Calculated properties

MnTi2Te6 [P-3m1, #164] / r2SCAN+rVV10 (remark: the magnetic order is undecided) / largest site-resolved magnetic moment: 3.53 Bohr magnetons / Js: 0.15 T / magnitude of the spin polarization at the Fermi level: 38 % / energy of the lowest non-ferromagnetic order relative to the ferromagnetic state: 0.0 meV per magnetic atom
YCo5P3 [Cmcm] / r²SCAN / largest site-resolved magnetic moment: 0.89 Bohr magnetons / Js: 0.31 T / magnitude of the spin polarization at the Fermi level: 34 % / energy of the lowest non-ferromagnetic order relative to the ferromagnetic state: 11 meV per magnetic atom